{"formula": "orthorhombic CaCuO4Pt", "sg": "Imma, no. 74", "xc": "r²SCAN+U", "energy of formation [eV/atom]": -1.50}
{"formula": "triclinic Mo2RuTe4", "sg": "P1, no. 1", "xc": "r²SCAN+rVV10", "energy of formation [eV/atom]": -0.32}
{"formula": "Sc3Pd4Ga2", "sg": "C2/m", "xc": "r2SCAN", "energy of formation [eV/atom]": -0.81}
{"formula": "W2IrCo", "sg": "P4/mmm", "xc": "r²SCAN+rVV10", "remark": "doubtful: it includes the strain energy of another functional's geometry", "energy of formation [eV/atom]": -0.05}
{"formula": "triclinic Ag2GeMgSe2Te2", "sg": "P1, no. 1", "xc": "r2SCAN", "remark": "doubtful: it includes the strain energy of another functional's geometry", "energy of formation [eV/atom]": -0.33}
{"formula": "monoclinic Mg3S4Se2Zn3", "sg": "Cm, no. 8", "xc": "MACE-MPA-0 (machine-learned potential)", "energy of formation [eV/atom]": -1.06}
{"formula": "orthorhombic PbRh2Sn3", "sg": "Fmm2, no. 42", "xc": "r2SCAN", "energy of formation [eV/atom]": -0.28}
{"formula": "tetragonal Cu2F8GdLi", "sg": "I422, no. 97", "xc": "r²SCAN+U", "energy of formation [eV/atom]": -2.91}
{"formula": "NaBa2ReN4", "sg": "P21/m", "xc": "r2SCAN", "energy of formation [eV/atom]": -0.93}
{"formula": "orthorhombic BiISe", "sg": "Pnma, no. 62", "xc": "AM05", "remark": "it relaxed far from the starting structure", "energy of formation [eV/atom]": -0.41, "expt.": "formation enthalpy = -27.2 kcal/mol (vapour pressure measurement)"}
{"formula": "monoclinic Ca5Hg7O12", "sg": "C2/c, no. 15", "xc": "r²SCAN0", "energy of formation [eV/atom]": -1.61}
{"formula": "HfBi4", "sg": "P4/mcc", "xc": "r²SCAN+rVV10", "energy of formation [eV/atom]": -0.01}
{"formula": "Ba3CdRe2O9", "sg": "P-3m1", "xc": "r2SCAN", "energy of formation [eV/atom]": -2.33}
{"formula": "hexagonal AuInO2", "sg": "P63/mmc, no. 194", "xc": "MACE-MPA-0 (machine-learned potential)", "energy of formation [eV/atom]": -1.11}
{"formula": "monoclinic GeSe5V2", "sg": "Pm, no. 6", "xc": "r²SCAN+rVV10", "energy of formation [eV/atom]": -0.66}
{"formula": "Ti2PtCu2AuZn2", "sg": "P-4m2", "xc": "r2SCAN", "energy of formation [eV/atom]": -0.41}
{"formula": "tetragonal AuBa2Sb", "sg": "P4/mmm, no. 123", "xc": "AM05", "remark": "doubtful: it includes the strain energy of another functional's geometry", "energy of formation [eV/atom]": -0.81}
{"formula": "orthorhombic B2NiTa2", "sg": "Immm, no. 71", "xc": "r2SCAN", "energy of formation [eV/atom]": -0.73}
{"formula": "monoclinic Ag3Cl8CuNa3", "sg": "C2/m, no. 12", "xc": "r²SCAN+U", "energy of formation [eV/atom]": -1.22}
{"formula": "triclinic F6FeNb", "sg": "P-1, no. 2", "xc": "r²SCAN+U", "energy of formation [eV/atom]": -2.99}
{"formula": "Y3PtZn2", "sg": "P-3m1", "xc": "SevenNet-0 (machine-learned potential)", "energy of formation [eV/atom]": -0.68}
{"formula": "trigonal N2Nb5", "sg": "P312, no. 149", "xc": "r2SCAN", "energy of formation [eV/atom]": -0.87}
{"formula": "Co3NiMn4", "sg": "Im-3m", "xc": "PBEsol", "energy of formation [eV/atom]": 0.04}
{"formula": "Zr7Ta", "sg": "Fm-3m", "xc": "r2SCAN", "energy of formation [eV/atom]": 0.14}
{"formula": "SrIr2Zn2B", "sg": "P4/mmm", "xc": "r2SCAN", "energy of formation [eV/atom]": -0.51}
{"formula": "ThCr2Si2-type LaCo2Si2", "sg": "I4/mmm", "xc": "r2SCAN", "energy of formation [eV/atom]": -0.65}
{"formula": "alpha-BeH2", "xc": "PET-MAD (a learned potential that was trained on r²SCAN), at its own relaxed structure and not DFT's", "energy of formation [eV/atom]": -0.09, "expt.": "BeH2 (phase not stated): formation enthalpy = -4.6 kcal/mol (298.15 K)"}
{"formula": "SrMgGa4", "sg": "P-6m2", "xc": "HSE06", "remark": "doubtful: it includes the strain energy of another functional's geometry", "energy of formation [eV/atom]": -0.34}
{"formula": "chalcopyrite AlCuS2", "xc": "r²SCAN+rVV10", "energy of formation [eV/atom]": -0.97}
{"formula": "orthorhombic La2Te3", "sg": "Fddd, no. 70", "xc": "r²SCAN+rVV10", "energy of formation [eV/atom]": -1.79, "expt.": "La2Te3 (I-43d): formation enthalpy = -187.5 kcal/mol (298 K)"}
{"formula": "tetragonal Al2Os", "sg": "I4/mmm, no. 139", "xc": "r2SCAN", "energy of formation [eV/atom]": -0.63}
{"formula": "NaMnAs2O7", "sg": "C2", "xc": "r²SCAN+U", "energy of formation [eV/atom]": -1.71}